Simulation summary

* FeNiB2 [#11]: PET-OMat-S (machine-learned potential) volume of the unit cell (8 atoms) 63.55 Å³
* rhombohedral perovskite BiAlO3: DFT (PBE) volume of the unit cell (hexagonal axes) 342.7 Å³, number of atoms in the cell 30
* thortveitite-type Sc2Si2O7: MACE-MPA-0 (machine-learned potential) volume of the unit cell 261.1 Å³, number of atoms in the cell 22, volume per atom 11.87 Å³
* LuCuCoP2 [#119]: DFT (PBEsol) volume of the unit cell 135.0 Å³, number of formula units Z 2
* BiNb2PS4 [P-3m1]: PET-OMAD-S (machine-learned potential) volume of the unit cell 155.8 Å³, number of atoms in the cell 8
* Ca4MgTe4S [#71]: DFT (PBEsol) volume of the unit cell (Z = 2) 569.0 Å³, volume per atom 28.45 Å³
* Ti3FePd12 [#187]: r2SCAN meta-GGA volume of the unit cell 234.9 Å³, number of atoms in the cell 16
* Sb2Te5 [#12]: HSE06+D3(BJ) volume of the unit cell 449.5 Å³, number of formula units Z 2, volume per atom 32.11 Å³
* IrNi2MgB [#123]: r2SCAN meta-GGA volume of the unit cell (5 atoms) 60.17 Å³
* Bi2In2Sb2Se9 [#12]: rev-vdW-DF2 volume of the unit cell (Z = 2) 823.4 Å³
* YNiS3 [#62]: DFT (PBEsol) volume of the unit cell 336.5 Å³, number of atoms in the cell 20, volume per atom 16.83 Å³
* V2NiSbPo [P-6m2]: r2SCAN meta-GGA volume of the unit cell 96.20 Å³, number of atoms in the cell 5, volume per atom 19.24 Å³
* InAlGaP2As [C2]: GFN1-xTB (tight binding) volume of the unit cell (24 atoms) 559.8 Å³
* cubic CaZrO3 [#221]: r2SCAN meta-GGA volume of the unit cell 69.63 Å³, number of formula units Z 1
* CaAg2SnTe4 [I-42m]: DFT (PBEsol) volume of the unit cell (16 atoms) 555.2 Å³, volume per atom 34.70 Å³
* Zr3Ag [#221]: DFT (PBEsol) volume of the unit cell (Z = 1) 81.93 Å³
* CsLu(SeO3)Br2 [#14]: HSE06 hybrid DFT volume of the unit cell 858.6 Å³, number of atoms in the cell 32
* V11Mn8Al5 [Cmmm]: r2SCAN meta-GGA volume of the unit cell (Z = 2) 661.9 Å³
* SrAgZn [C2/m]: r2SCAN meta-GGA volume of the unit cell 294.8 Å³, number of atoms in the cell 12, volume per atom 24.57 Å³
* PtRhTe6 [#148]: r²SCAN+rVV10 volume of the unit cell (hexagonal axes) 603.4 Å³, number of formula units Z 3
* Ba4RhP [#12]: DFT (PBEsol) volume of the unit cell 543.0 Å³, number of formula units Z 2
* ZnAuF3 [#14]: r2SCAN meta-GGA volume of the unit cell (60 atoms) 786.6 Å³, volume per atom 13.11 Å³
* Sr4SSe3 [#123]: SevenNet-l3i5 (machine-learned potential) volume of the unit cell 243.5 Å³, number of formula units Z 1, volume per atom 30.44 Å³
* H4GaNF4 [#140]: PBE+D3(BJ) volume of the unit cell (40 atoms) 363.1 Å³
* TlPbI3 [#63]: AM05 volume of the unit cell (20 atoms) 829.8 Å³
* PHF4 [#63]: r²SCAN+rVV10 volume of the unit cell 285.4 Å³, number of atoms in the cell 24, volume per atom 11.89 Å³
* Nb4Ta3TiSi4 [#12]: r²SCAN+SOC volume of the unit cell 394.7 Å³, number of atoms in the cell 24
* ZrMoS2Te2 [#187]: rVV10 volume of the unit cell 146.5 Å³, number of formula units Z 1
* HfSeTe [#12]: r²SCAN+D3(BJ) volume of the unit cell (12 atoms) 339.5 Å³
* PtRuAl2 [Fm-3m]: GAM volume of the unit cell (Z = 4) 220.8 Å³
* SrCd2Sb2 [#164]: r²SCAN+rVV10 volume of the unit cell 151.1 Å³, number of formula units Z 1, volume per atom 30.21 Å³
* half-Heusler HfPdSn: r2SCAN meta-GGA volume of the unit cell (Z = 4) 251.9 Å³